Calculated properties

* TeSe3O in P1, N(Se): the study of a defect (r²SCAN+rVV10, against HSE06's band edges, with one trapped carrier's self-interaction removed) formation energy of the defect with the Fermi level at mid-gap, under growth conditions that favour it 2.70 eV
* Ca2Zn2As3 in C2/m: r²SCAN B/G ratio 1.58, longitudinal speed of sound 4.82 km s⁻¹, transverse acoustic velocity 2.82 km s⁻¹, average elastic wave velocity v_m 3.13 km s⁻¹, θ_D 334 K, minimal lattice thermal conductivity (k_min) 0.75 W/m·K
* Ca2In3Si2 in C2/m: r²SCAN resistivity–mean free path product along the worst axis 26.1 ×10⁻¹⁶ Ω m²
* MnGa2S4 in I-4: r²SCAN occupied S 3p band centre relative to the VBM -2.55 eV
* zinc metavanadate in Amm2: r²SCAN electron band mass 2.10 m0
* HgBeS2 in Pna2_1, Co(Hg), at the chemical potential limit most favorable to the defect: r²SCAN with HSE06 band edges (remark: further charges may be stable) formation energy with the Fermi level at midgap 0.24 eV
* Mn2Rh4GaAl in P4/mmm: r²SCAN resistivity–mean free path product along the worst axis 14.6 ×10⁻¹⁶ Ω m²
* Ba2GaSbO6 in Fm-3m: r²SCAN average longitudinal optical (LO) phonon energy 64 meV
* Cu4O3 in I41/amd: r²SCAN+U+rVV10 bulk modulus B_0 142 GPa
* RbLi2VO4 in I-42m: PET-MAD-S 1.6 (machine-learned potential) lowest zone-centre optic mode frequency (negative when imaginary) 96.64 cm⁻¹
* Ta5Rh in P4/mmm: HSE12 lowest zone-centre optic mode frequency (negative when imaginary) 76.90 cm⁻¹
* FeSb2O4 in P4_2/mbc: r²SCAN+U formation energy per atom -1.5 eV atom⁻¹
* Li3NiIn2O6 in C2/m: r²SCAN+U number of electrons in occupied 2p states per O atom 5.1, occupied O 2p band centre relative to the VBM -2.74 eV
* Ti3SnO8 in P2, (0 0 1) slab, top layer 2 O, then TiSn, from the bulk band edges: r²SCAN surface electron affinity 4.7 eV
* Ag3CmS3 in R-3: r²SCAN formation energy per atom -0.9 eV atom⁻¹
* TaAuCuZn in F-43m: PET-OMat-S (machine-learned potential) lowest zone-centre optic mode frequency (negative when imaginary) 118.8 cm⁻¹
* 4H-barium rhodate in P6_3/mmc: r²SCAN net magnetization 0.2 Bohr magnetons per atom
* BaSnAs in P4/nmm: r²SCAN+rVV10 barycentre of the filled part of the As 4s band referenced to the Fermi energy -9.98 eV, number of electrons in occupied 4p states per As atom 4.4, barycentre of the filled part of the As 4p band referenced to the Fermi energy -1.75 eV
* Li5CrBr8 in Cmmm: r²SCAN+U lithium phonon band centre 218 cm⁻¹, chromium phonon band centre 229 cm⁻¹, bromine phonon band centre 102 cm⁻¹
* Cmc21 ZrGeTe4(010) on P6322 SrTa4O11(11-20): r²SCAN+rVV10 work of separation 0.39 J/m²
* Ba2InSe4 in P-1: r²SCAN+rVV10 shifted to the HSE06 gap zero-frequency electronic refractive index 2.36, electronic part of the relative permittivity (ε_el) 5.58, 589 nm refractive index 2.53, long-wavelength birefringence 0.058, Δn at 589 nm 0.091, direct optical absorption onset E_onset at 1 μm⁻¹ 2.34 eV
* YScAg6 in C2/m: r²SCAN bare Drude plasma energy 4.66 eV, smallest eigenvalue of the unscreened plasma frequency tensor 3.68 eV, energy of the lowest plasmon mode 10.02 eV, plasmonic FOM (−Re ε/Im ε) at 633 nm 0.32, solar absorptance of an opaque sample 39 %, luminous transmittance of a 10 nm thick film 41 %
* LiScTeSe in P3m1: r²SCAN+rVV10 formation energy per atom -1.6 eV atom⁻¹
* BaSrTiSe4 in P2_1/m: r²SCAN+rVV10 shifted to the HSE06 gap calculated offset of the absorption onset above the band gap 0.14 eV, direct optical absorption onset E_onset at 10 μm⁻¹ 3.00 eV, α_dir(589 nm) 0.00 per μm, limiting efficiency of a 0.5-micrometre-thick solar cell based on the direct absorption spectrum 8.2 %